Computed values

Li2MgTeBr2 in Cmc21 / r2SCAN+rVV10 / net magnetic moment μ: 0.0 μB per atom
hexagonal close-packed Y, +1% (0001) biaxial strain / PET-OMat-S (machine-learned potential) / wavenumber of the lowest-lying optical phonon at the Brillouin zone centre (negative if imaginary): 80.43 cm-1
Li3N in P6/mmm / HSE06 / calculated band gap: 2.0 eV [expt.: band gap = 2.2 eV (300 K)]
HfMoSn4 in F222 / r²SCAN / calculated density: 9.19 g/cc / energy above the convex hull of competing phases: 80 meV atom⁻¹ / energy of cohesion: 4.22 eV/atom / density of states at the Fermi level: 0.59 per eV per atom
UIr3B2 in P6/mmm / r2SCAN+rVV10, from the Fermi surface / mean free-carrier plasma frequency ωpl: 4.05 eV
CoPtO2 in P63/mmc / r²SCAN / fraction of incident solar radiation absorbed by a flat surface: 48 % / visible light transmittance of a film 200 nm thick: 0.0 %
WMoC2 in P-6m2 / r²SCAN / density of states within about 0.2 eV of the Fermi energy: 0.165 states/eV per atom / mean Fermi velocity ⟨vF⟩: 5.530 10⁵ m/s / polarization-averaged intraband plasma energy: 3.667 eV / intraband plasma energy for polarisation parallel to the basal plane: 3.807 eV / bare c-axis plasma frequency ωp,c: 3.369 eV / orientationally averaged ρλ figure of merit: 21.26 10⁻¹⁶ Ω m²
ScCu2 in I4/mmm / PBEsol / calculated band gap: 0.0 eV
SrBiO2Cl in Cmcm / HSE06, of the electrons alone, at long wavelengths / double refraction: 0.155 / refractive index (RI): 1.927
Zr2B2S in P63/mmc / PBE / calculated density: 5.97 g/cc / energy above the convex hull of competing phases: 21 meV atom⁻¹ / energy of cohesion: 6.85 eV/atom / density of states at the Fermi level: 0.13 per eV per atom
TaBeB in Pmmm / r²SCAN / net magnetic moment μ: 0.0 μB per atom
zinc-blende CdTe / r2SCAN+D4 / electron effective mass: 0.09 mₑ [expt.: electron mass = 0.096 m_e (zincblende, 298 K)]
LiTlCoS2 in P21/c / r²SCAN / formation enthalpy: -0.8 eV/atom
KMo2F7 in P2/m / r²SCAN / calculated minimum vertical gap between the valence and conduction bands: 2.48 eV
Rb2GeIBr3 in Cm / r²SCAN / ε_inf: 4.10 / lowest optical phonon frequency at Γ: 30 cm-1 / frequency of the highest optical mode at the Γ point (LO–TO splitting included): 188 cm-1 / mean wavenumber of the polar vibrational modes: 57 cm-1
Na4TaO4Cl in P-1 / PBE / calculated density: 4.13 g/cc / energy of cohesion: 4.79 eV/atom